Nb6Cu5Rh (C2/m) by PET-OMat-S (machine-learned potential) -> volume of the unit cell (Z = 2) 366.8 Å³
Ba2IrMnO6 (I4/mmm) by PBE+U -> volume of the unit cell (20 atoms) 281.0 Å³, volume per atom 14.05 Å³
Ba2PbTi3O9 (P4/mmm) by MACE-MPA-0 (machine-learned potential) -> volume of the unit cell 194.0 Å³, number of atoms in the cell 15, volume per atom 12.93 Å³
Ir4Rh6NiPt3 (P1) by HISS -> volume of the unit cell 191.4 Å³, number of formula units Z 1
Cs4Ag2Te3 (Cmcm) by DFT (r2SCAN) -> volume of the unit cell (36 atoms) 1628 Å³, volume per atom 45.22 Å³
La5Tl3 (P4/ncc) by DFT (r2SCAN) -> volume of the unit cell (32 atoms) 1065 Å³, volume per atom 33.29 Å³
Pt2GeSi (P4/mmm) by DFT-PBEsol -> volume of the unit cell (4 atoms) 60.86 Å³, volume per atom 15.21 Å³
Hg3PI3 (Pm) by PET-OMAD-S (machine-learned potential) -> volume of the unit cell (Z = 1) 247.2 Å³, volume per atom 35.32 Å³
CaAgSn (C2) by BEEF-vdW -> volume of the unit cell 309.7 Å³, number of atoms in the cell 12, volume per atom 25.81 Å³
Cd4S3Te (Cm) by PET-MAD-S 1.6 (machine-learned potential) -> volume of the unit cell 441.2 Å³, number of formula units Z 2
In3Al2As5 (R3m) by hybrid DFT (HSE06) -> volume of the unit cell (hexagonal axes) 785.6 Å³, number of atoms in the cell 30
La3Ag2NiGaSn2 (Amm2) by DFT-PBEsol -> volume of the unit cell (Z = 2) 415.5 Å³, volume per atom 23.09 Å³
CdZnSeTe (P4/nmm) by DFT (r2SCAN) -> volume of the unit cell 186.8 Å³, number of formula units Z 2
Zn5TeSe4 (I-4) by r²SCANh -> volume of the unit cell (20 atoms) 476.4 Å³, volume per atom 23.82 Å³
Cs4NaPbNS3 (C2/m) by DFT (r2SCAN) -> volume of the unit cell 1580 Å³, number of formula units Z 4, volume per atom 39.49 Å³
galaxite (manganese aluminum oxide) by DFT (r2SCAN) (remark: not the ground state) -> volume of the unit cell 550.5 Å³, number of atoms in the cell 56, volume per atom 9.830 Å³
Fe2NF2Cl (Pmmm) by SevenNet-0 (machine-learned potential) (remark: not the ground state) -> volume of the unit cell (Z = 1) 81.10 Å³
RhPtO4 (Pmmm) by DFT-PBE -> volume of the unit cell (12 atoms) 131.8 Å³
V2S5 (divanadium pentasulfide) (I4/mmm) by DFT-PBE -> volume of the unit cell (Z = 2) 409.8 Å³
Li5Pt3Sb3 (R3m) by DFT (r2SCAN) -> volume of the unit cell (hexagonal axes) 580.8 Å³, number of formula units Z 3
Ga4AlSb5 (R3m) by DFT-PBEsol -> volume of the unit cell (hexagonal axes) 857.9 Å³, number of formula units Z 3
Sr2In5Sn (I4mm) by DFT (r2SCAN) -> volume of the unit cell 478.9 Å³, number of atoms in the cell 16, volume per atom 29.93 Å³
Cs3Cd2F7 (P4/mmm) by r²SCAN+rVV10 -> volume of the unit cell (24 atoms) 464.6 Å³, volume per atom 19.36 Å³
Ti3In (P4/mmm) by PET-OMAD-S (machine-learned potential) (remark: doubtful: it relaxed to a cell whose proportions differ from the given one's by over 8%) -> volume of the unit cell 70.54 Å³, number of formula units Z 1
Y2NiSi2 (Cmcm) by DFT (r2SCAN) -> volume of the unit cell (20 atoms) 394.4 Å³
K2ZnH4 (P21/m) by r²SCAN+rVV10 -> volume of the unit cell 239.3 Å³, number of atoms in the cell 14
K2AgVS4 (Fddd) by vdW-DF2 -> volume of the unit cell (64 atoms) 1783 Å³
YAu2 (P6/mmm) by DFT (r2SCAN) -> volume of the unit cell (Z = 1) 64.95 Å³
Cd(OH)2 (Fdd2) by r²SCAN+D4 -> volume of the unit cell 367.6 Å³, number of formula units Z 8, volume per atom 9.190 Å³
In3Al2P4As (R3m) by SevenNet-0 (machine-learned potential) -> volume of the unit cell (hexagonal axes) 739.8 Å³, number of atoms in the cell 30
Si2CGe (R3m) by DFT (r2SCAN) -> volume of the unit cell (hexagonal axes) 182.5 Å³, number of atoms in the cell 12
Mg2CdAs2 (I4_1/acd) by DFT (r2SCAN) -> volume of the unit cell 3882 Å³, number of atoms in the cell 160